With PBE, we obtain for CoGa10Y3 (Pmmm, No. 47) a net moment of 0.00 μB/formula unit.

Calculations on K2O8P2V (P4bm, No. 100) with r²SCAN+U (remark: the magnetic order is undecided) yield a net moment of 0.00 μB/formula unit.

Calculations on As2Mg2Sr (Pnma, No. 62) with r2SCAN yield a net moment of 0.00 μB/formula unit.

Calculations on PbPt (P6_3/mmc, No. 194) with r2SCAN yield a net moment of 0.00 μB/formula unit.

With r2SCAN, we obtain for Hf2MoCo (Fm-3m) a net moment of 0.00 μB/formula unit.

Calculations on HfFe2Si2 (Pbcm) with PBE yield a net moment of 0.00 μB/formula unit.

Calculations on Cs2KrPt (Fm-3m, No. 225) with r²SCAN+rVV10 yield a net moment of 0.00 μB/formula unit.

With r2SCAN, we obtain for FeNbO6Sn2 (P4/mmm, No. 123) (remark: another spin order may be lower) a net moment of 4.75 μB/formula unit.

With r2SCAN, we obtain for Ni5Pt (Amm2) a net moment of 4.1 μB/formula unit.

Calculations on CsAgCdTe2 (I-4m2) with r²SCAN+rVV10 yield a net moment of 0.00 μB/formula unit.

With r2SCAN, we obtain for CdCe2Pd2 (P4/mbm, No. 127) (remark: other calculations of this phase find no net moment) a net moment of 1.78 μB/formula unit.

With r2SCAN, we obtain for strontium mononitride (Immm, No. 71) a net moment of 0.00 μB/formula unit.

With revTPSS, we obtain for D022 VNi3 (I4/mmm) a net moment of 0.00 μB/formula unit.

With r2SCAN, we obtain for rubidium tellurate (I4/mmm, No. 139) a net moment of 0.00 μB/formula unit.

Calculations on CsF6MnRb (F-43m, No. 216) with r²SCAN+U (remark: the magnetic order is undecided) yield a net moment of 3.00 μB/formula unit.

With r2SCAN, we obtain for zinc diphosphate (Pmn2_1, No. 31) a net moment of 0.00 μB/formula unit.